DFT results

r²SCAN+rVV10 gives TlTaOBr<sub>2</sub>Cl<sub>2</sub> [#5] an average volume per atom of 25 Å^3/atom.

r²SCAN+U+rVV10 predicts that RbTlCuBr4 [P21] has an absolute value of the spin moment μ<sub>S</sub> at the Cu site (SOC included) of 0.44 μ_B.

r²SCAN gives Hf<sub>2</sub>NiGa<sub>3</sub> [#8] an interband contribution to ε<sub>2</sub> at 3 eV of 16 and an interband contribution to ε<sub>2</sub> at 5 eV of 13.

r²SCAN predicts that LaCrMnC2 [I-4m2] has a La 5d orbital occupancy per atom of 2.0, a La 4f orbital occupancy per atom of 0.2, a band center ε_4f − E<sub>F</sub> of occupied La states of -1.87 eV, a Cr 3d orbital occupancy per atom of 5.0, a band center ε_3d − E<sub>F</sub> of occupied Cr states of -2.62 eV and a Mn 3d orbital occupancy per atom of 5.6.

HSE06 gives the V<sub>C</sub>-As<sub>C</sub> associate in C [#227] (remark: shallow levels aren't counted) a highest stable charge state q<sub>max</sub> of 1 e and a lower limit of the stable charge-state range of -1 e.

r²SCAN gives RbSrF3 [P4/mbm] an enthalpy of formation of -3.6 eV atom⁻¹.

HSE06+SOC gives the junction between Ga<sub>0.8125</sub>In<sub>0.1875</sub>N and Ga<sub>0.9375</sub>In<sub>0.0625</sub>N on GaN(0001) a CBM of Ga0.9375In0.0625N relative to Ga0.8125In0.1875N of 0.357 eV, a calculated band gap of Ga0.8125In0.1875N of 2.39 eV and a calculated band gap of Ga0.9375In0.0625N of 2.96 eV.

r²SCAN+rVV10 gives PrYbSe<sub>3</sub> [#63] (600 K) a median free path of the heat carriers of 6.1 nm, a median speed of heat-carrying phonons of 1.7 km/s and a median relaxation time of heat-carrying phonons of 3.7 ps.

r²SCAN gives ScMgAg<sub>3</sub> [#63] a CIE 1976 lightness of 78, a CIELAB a* of 1, a b* of 7 and a C* of 7.

HSE06 predicts that haradaite (SrVSi<sub>2</sub>O<sub>7</sub>) has a calculated E<sub>g</sub> of 4.5 eV.

r²SCAN gives La<sub>3</sub>Ir<sub>2</sub>Al<sub>4</sub> [#12] a ħω_p (intraband, unscreened) of 2.48 eV, a lowest principal unscreened plasma frequency of 2.13 eV, a lowest plasmon excitation energy of 13.38 eV, a −Re(ε)/Im(ε) at a wavelength of 633 nm of 0.10, a fraction of incident sunlight absorbed by an opaque specimen of 43 % and a luminous transmittance of a 10 nm thick film of 27 %.

r²SCAN+rVV10 gives GaNbO<sub>4</sub> [#82] a density-of-states mass of conduction electrons of 1.2 m_0, a conduction band effective density of states N<sub>c</sub> at 300 K of 3.3e+19 per cm³, a gap to the next-higher conduction band of 0.20 eV, a hole effective mass of 6.6 m_0, a hole density-of-states effective mass of 17 m_0 and a VB effective density of states at 300 K of 1.7e+21 per cm³.